Boltzmann equation in r2SCAN predicts that β-NaFeO2-type zinc germanium dinitride has a proportion of κ<sub>L</sub> due to wave-like phonon tunnelling at room temperature (Boltzmann equation, r2SCAN) of 0.32 %, a κ<sub>ph</sub> anisotropy (most conductive over least conductive direction) at room temperature in r2SCAN of 1.07, a minimum over directions of the r2SCAN lattice thermal conductivity (LTC) at room temperature of 61.88 W/(m·K), a mean phonon Γ/ω (r2SCAN, 300 K) of 0.7 % and an orientation-averaged phonon thermal conductivity at room temperature from r²SCAN Boltzmann transport calculations of 63.95 W/(m·K).

r2SCAN gives WInO4 (P21/c) a density of electronic states g(E) within roughly 0.4 eV on either side of the Fermi level of 0.401 states/eV per atom.

r2SCAN gives Ca2 La1 O6 Sb1 (P2<sub>1</sub>/c) a ΔE<sub>f</sub> of -2.85 eV/atom.

HSE06+D3 predicts that CO<sub>2</sub> (carbon dioxide) (R-3c) (under 1 GPa) has a volume change of -9.611 %.

r2SCAN gives the (13-1) surface of CuGe2P3 (Cc) (remark: may be polar) a γ<sub>surf</sub> of 0.92 J/m².

HSE06 predicts that Rh1 V4 (I4/m) (remark: without LO-TO splitting) has a highest optical phonon frequency at Γ of 326 1/cm.

r2SCAN+rVV10 with HSE06 band edges predicts that a nickel-on-tungsten substitution (NiW) in 2H-tungsten(IV) sulfide (P6<sub>3</sub>/mmc) has an E<sub>ZPL</sub> (electron capture, initial charge 0) of 0.88 eV, an E<sub>rel</sub> (e⁻ capture at q = 0) of 0.08 eV, an average phonon energy ⟨ħω⟩ for electron trapping at a defect of charge 0 of 26 meV, a HR factor S, lower limit (e⁻ capture, charge state 0) of 3.0, a classical barrier for nonradiative electron capture in the 0 charge state of 2.06 eV and a free-to-bound emission peak (radiative electron capture, initial q = 0) of 0.80 eV.

r2SCAN predicts that CsOsF<sub>6</sub> (caesium hexafluoroosmate(V)) (R-3m) has an average Bader volume per Cs atom of 35.4 Å³, an average Bader volume per Os atom of 10.5 Å³ and an average Bader volume per F atom of 17.0 Å³.